Computed values

Q: What does r2SCAN give for In5AlAs6 in Pm?
A: The cell volume V is 329.4 Å³, the number of atoms in the cell is 12 and the volume per atom is 27.45 Å³.